Computed values

Cu2 Ga2 S1 Se3 (C2), selenium vacancy defect (Vac_Se), 2a position (0, 0.74, 0), optimal growth conditions for forming this defect; r2SCAN with HSE06 band edges (remark: further charges may be stable); formation energy with Fermi level in mid gap 1.86 eV
Dy1 F1 O1 (R3̄m), interstitial hydrogen atom (Hᵢ), at the chemical potential limit most favorable to the defect; r2SCAN with HSE06 band edges; formation energy with Fermi level in mid gap 1.59 eV
half-Heusler TaCoSn (F-43m), Ga on Sn's site, in the growth that favours it most; r2SCAN with HSE06 band edges; formation energy with Fermi level in mid gap 0.65 eV
Na2PdP2O7 (C2/c), Na on Pd's site, in the growth that favours it most; r2SCAN with HSE06 band edges (remark: further charges may be stable); formation energy with Fermi level in mid gap 0.63 eV
C₁₂H₁₈Br₄ (Cc), sulfur incorporated on the bromine sublattice (S_Br), Wyckoff position 4a at (0.29, 0.46, 0.64), chemical potentials set by the host's decomposition phases; r2SCAN+rVV10 with HSE06 band edges; formation energy with Fermi level in mid gap 1.51 eV
Sr3Mg2Cu2As4 (P-3m1), Mg on Cu's site, in the growth that favours it most; r2SCAN with HSE06 band edges; formation energy with Fermi level in mid gap 1.09 eV
Cd5SeS4 (R3m), N on Se's site, in the growth that favours it most; r2SCAN+rVV10 with HSE06 band edges (remark: further charges may be stable); formation energy with Fermi level in mid gap 2.72 eV
BiB2O4F (P32), Sn on Bi's site, in the growth that favours it most; r2SCAN with HSE06 band edges; formation energy with Fermi level in mid gap 0.98 eV
Ga2 O8 Si2 Sr1 (C2/c), lithium incorporated on the strontium sublattice (Li_Sr), at the chemical potential limit most favorable to the defect; r2SCAN with HSE06 band edges (remark: further charges may be stable); formation energy with Fermi level in mid gap 1.38 eV
C₁₇H₁₇ClN₂O₃ (P1̄), hydrogen vacancy defect (Vac_H), 2i, frac. coords. 0.14 0.57 0.31, atomic μ fixed by the host's decomposition phases; r2SCAN+rVV10 with HSE06 band edges (remark: further charges may be stable); formation energy with Fermi level in mid gap 1.29 eV
WS2 (P-6m2), W vacancy, site 2h at 1/3 2/3 0.32, in the growth that favours it most; r2SCAN+rVV10 with HSE06 band edges (remark: further charges may be stable); formation energy with Fermi level in mid gap 3.77 eV
Al1 As1 Se1 Zn1 (R3m), dysprosium incorporated on the zinc sublattice (Dy_Zn), at the chemical potential limit most favorable to the defect; r2SCAN with HSE06 band edges; formation energy with Fermi level in mid gap 1.79 eV
Y4N2S3 (Pnnm), interstitial Y, in the growth that favours it most; r2SCAN with HSE06 band edges (remark: further charges may be stable); formation energy with Fermi level in mid gap 1.87 eV
Ba3ZnNb2O9 (P-3m1), Zn vacancy, in the growth that favours it most; r2SCAN with HSE06 band edges; formation energy with Fermi level in mid gap 1.21 eV
natrotantite (Na₂Ta₄O₁₁), antisite sodium on the tantalum sublattice (Na_Ta), 6b site (0, 0, 0), under growth conditions most favorable to the defect; r2SCAN with HSE06 band edges (remark: further charges may be stable); formation energy with Fermi level in mid gap 3.32 eV
As1 Cs3 S4 (Pnma), holmium incorporated on the cesium sublattice (Ho_Cs), position 8d, fractional coordinates 0.04, 0.54, 0.3, growth limit with the lowest E_form for this defect; r2SCAN+rVV10 with HSE06 band edges (remark: further charges may be stable); formation energy with Fermi level in mid gap 2.07 eV
Cu2CdSnTe4 (I-42m), Cu on Cd's site, in the growth that favours it most; r2SCAN+rVV10 with HSE06 band edges; formation energy with Fermi level in mid gap 0.08 eV
HfO2 (Pca21), interstitial Fe, in the growth that favours it most; r2SCAN with HSE06 band edges (remark: further charges may be stable); formation energy with Fermi level in mid gap 3.69 eV
3R-MoSeS (R3m), Se on Mo's site, in the growth that favours it most; r2SCAN+rVV10 with HSE06 band edges; formation energy with Fermi level in mid gap 3.35 eV
C4 Ca1 Mg3 O12 (R32), oxygen interstitial (Oᵢ), at the chemical potential limit most favorable to the defect; r2SCAN with HSE06 band edges (remark: further charges may be stable); formation energy with Fermi level in mid gap 2.18 eV
Cu1 Ga1 O3 S1 Sr2 (P4/nmm), fluorine incorporated on the sulfur sublattice (F_S), at the chemical potential limit most favorable to the defect; r2SCAN with HSE06 band edges (remark: further charges may be stable); formation energy with Fermi level in mid gap 1.94 eV
triclinic Mg₂B₂O₅, promethium incorporated on the magnesium sublattice (Pm_Mg), 2i, frac. coords. 0.23 0.21 0.35, growth conditions minimizing the defect's E_form; r2SCAN with HSE06 band edges; formation energy with Fermi level in mid gap 0.82 eV
Co1 O6 Sr2 Ta1 (Fm3̄m), fluorine incorporated on the oxygen sublattice (F_O), at the chemical potential limit most favorable to the defect; r2SCAN with HSE06 band edges; formation energy with Fermi level in mid gap 0.56 eV
Be1 Te2 Zn1 (Pmn2₁), beryllium vacancy defect (Vac_Be), at the chemical potential limit most favorable to the defect; r2SCAN+rVV10 with HSE06 band edges (remark: further charges may be stable); formation energy with Fermi level in mid gap -0.29 eV